According to r2SCAN+rVV10, tetragonal AuH2P [P4_1] has a total magnetic moment per formula unit of 0.00 μB.
According to r²SCAN, tetragonal LaOSi [P4/nmm] has a total magnetic moment per formula unit of 0.00 μB.
At the r²SCAN level, triclinic BiCuS [P1] shows a total magnetic moment per formula unit of 0.00 μB.
At the r2SCAN-L level, Pt4NiAu [P4/mmm] shows a total magnetic moment per formula unit of 1.89 μB.
According to r²SCAN, cubic B6Co8Hf3Ni12 [Fm-3m] (remark: the magnetic order is undecided) has a total magnetic moment per formula unit of 7.93 μB.
At the r2SCAN+rVV10 level, monoclinic Bi5Pt2 [C2/c] shows a total magnetic moment per formula unit of 0.00 μB.
At the GGA-PBEsol level, tetragonal Co3FeGeNi3 [P4mm] (remark: another spin order may be lower) shows a total magnetic moment per formula unit of 7.48 μB.
At the revTPSS level, orthorhombic Al5Pd6 [Immm] shows a total magnetic moment per formula unit of 0.00 μB.
According to GGA-PBEsol, tetragonal As2Co2TiV [P-4m2] has a total magnetic moment per formula unit of 0.98 μB.
At the HSE06+D3 level, Hg3CdSe4 [Pmn21] shows a total magnetic moment per formula unit of 0.00 μB.
According to r²SCAN, gamma-AlLiO4Si has a total magnetic moment per formula unit of 0.00 μB.
According to r²SCAN, cubic AsAuCa2 [Fm-3m] has a total magnetic moment per formula unit of 0.00 μB.
According to r2SCAN+U, CaSmNiFeO6 [P21] (remark: 4f moments left out) has a total magnetic moment per formula unit of 5.0 μB.
According to r2SCANh, La3BiO2S4 [P4/nmm] has a total magnetic moment per formula unit of 0.00 μB.
According to r²SCAN, Co4Ga3Ge [Im-3m] (remark: the magnetic order is undecided) has a total magnetic moment per formula unit of 0.00 μB.
According to r2SCAN+rVV10, rhombohedral N2O7Si [R-3m] has a total magnetic moment per formula unit of 0.00 μB.
At the r²SCAN level, GdFe4Be2Al6 [Immm] shows a total magnetic moment per formula unit of 0.82 μB.
According to HSE, Zr2FeIr2CoGa2 [P-4m2] (remark: another spin order may be lower) has a total magnetic moment per formula unit of 1.00 μB.
According to r²SCAN, trigonal Er2InPd3 [P-3m1] (remark: 4f moments left out) has a total magnetic moment per formula unit of 0.00 μB.
At the r2SCAN+rVV10 level, trigonal In3SSe4 [P3m1] (remark: the magnetic order is undecided) shows a total magnetic moment per formula unit of 1.00 μB.
At the HSEsol level, V2SSe3 [Pmm2] (remark: another spin order may be lower) shows a total magnetic moment per formula unit of 2.00 μB.
At the vdW-DF2 level, monoclinic Se6VZr2 [C2/m] (remark: another spin order may be lower) shows a total magnetic moment per formula unit of 1.08 μB.
At the PBEsol+SOC level, monoclinic Fe7O12Si2 [C2/c] shows a total magnetic moment per formula unit of 25.12 μB.
At the vdW-DF-C09 level, orthorhombic Fe2MnPd4Pt5 [Pmm2] (remark: another spin order may be lower) shows a total magnetic moment per formula unit of 12.95 μB.